Simulation summary

Zn5Zr4La (P4/mmm)
functional: r2SCAN
magnetic moment per atom: 0.0 μB/atom

AlNaS2 (P-4m2)
functional: r2SCAN+rVV10
magnetic moment per atom: 0.0 μB/atom

PtHgCuO4 (Imma)
functional: r2SCAN+U
magnetic moment per atom: 0.0 μB/atom

Al6FeCrZrHf3 (Pm)
functional: r2SCAN
magnetic moment per atom: 0.0 μB/atom

IrNi2Ba (R-3m)
functional: r2SCAN
magnetic moment per atom: 0.2 μB/atom

CrMn2Ni (P4/mmm), +1.5% uniaxial strain along [100]
functional: PBEsol
remark: doubtful
magnetic moment per atom: 1.1 μB/atom

PtLa4Si3 (Pmm2)
functional: r2SCAN
magnetic moment per atom: 0.1 μB/atom

Sn4Zr5 (P63/mcm)
functional: r2SCAN
magnetic moment per atom: 0.0 μB/atom

Pb2Tl3Br8 (C2/m)
functional: r2SCAN+rVV10
magnetic moment per atom: 0.1 μB/atom

Nb2NiO6 (P42/mnm)
functional: r2SCAN+U
magnetic moment per atom: 0.0 μB/atom

Mn2CoSnC (C2/m)
functional: r2SCAN
magnetic moment per atom: 0.0 μB/atom

Co2FeMn (P4/mmm)
functional: r2SCAN
magnetic moment per atom: 2.3 μB/atom

RhU2Si3 (P6/mmm)
functional: r2SCAN
magnetic moment per atom: 0.0 μB/atom

RbKPdAs (Ama2)
functional: r2SCAN+rVV10
magnetic moment per atom: 0.1 μB/atom

RuMn (P-6m2)
functional: r2SCAN
magnetic moment per atom: 0.0 μB/atom

TiLa2N3 (Immm)
functional: r2SCAN
magnetic moment per atom: 0.0 μB/atom

PuNa2Cs3Cl9 (P-3m1)
functional: r2SCAN+rVV10
magnetic moment per atom: 0.3 μB/atom

Cu3Te2O6Br2 (C2/m)
functional: r2SCAN+U+rVV10
magnetic moment per atom: 0.0 μB/atom

Co2ScSb (Fm-3m)
functional: r2SCAN
magnetic moment per atom: 0.5 μB/atom

Co3Si2 (R-3m), on the lattice of Co3Ge2
functional: r2SCAN
magnetic moment per atom: 0.3 μB/atom

BiSnCs (C2221)
functional: r2SCAN
magnetic moment per atom: 0.0 μB/atom

TiCr2O5 (Cmcm)
functional: r2SCAN
remark: the magnetic order is undecided
magnetic moment per atom: 0.8 μB/atom

hexagonal YPdAl (P-62m)
functional: r2SCAN
magnetic moment per atom: 0.0 μB/atom

Ni12FeAs3 (P4/mmm)
functional: r2SCAN
magnetic moment per atom: 0.6 μB/atom

TiCrLaCaO6 (Pc)
functional: r2SCAN+U
magnetic moment per atom: 0.0 μB/atom

MnPd4 (I4/m)
functional: r2SCAN
remark: not the ground state
magnetic moment per atom: 1.1 μB/atom

Co4MnTi (F-43m), -1.5% biaxial strain in the (001) plane
functional: PBEsol
magnetic moment per atom: 1.3 μB/atom

PtPd2V2 (Cmmm)
functional: r2SCAN
magnetic moment per atom: 0.0 μB/atom

Al2Mg2S5 (P-3m1)
functional: r2SCAN
magnetic moment per atom: 0.0 μB/atom

Cd2Co2AuRhTa2 (P-4m2)
functional: BEEF-vdW
magnetic moment per atom: 0.1 μB/atom

NiCo9Ta2 (P4/mmm)
functional: PBEsol
magnetic moment per atom: 0.8 μB/atom

half-Heusler BiCuMg
functional: PBEsol
magnetic moment per atom: 0.0 μB/atom